Computed values

compound; symmetry; functional; remark; result
zinc-blende BP; No. 216; GGA-PBE; -; "volume of the unit cell 94.16 Å³; number of atoms in the cell 8; volume per atom 11.77 Å³"
ZrIr2Co; No. 12; PET-OMat-S (machine-learned potential); -; volume of the unit cell (8 atoms) 118.8 Å³
Ni2PtAu9; No. 12; HSE; doubtful; "unit cell volume 398.5 Å³; number of formula units Z 2"
ScLuO3; No. 156; GGA-PBE; -; "cell volume V 59.25 Å³; number of atoms in the cell 5"
MgPd6Ga8; R-3; SevenNet-l3i5 (machine-learned potential); -; "unit-cell volume (hexagonal axes, 45 atoms) 769.0 Å³; volume per atom 17.09 Å³"
SrCaIr2Fe2Ge4; No. 21; PET-OMat-S (machine-learned potential); -; "cell volume 362.5 Å³; number of formula units Z 2"
N2S3O2·H2O; No. 8; r²SCAN+D4; -; "unit cell volume (Z = 2) 282.4 Å³; volume per atom 14.12 Å³"
Pd2Ga2Ge; No. 164; HSE; -; "cell volume V 82.86 Å³; number of atoms in the cell 5"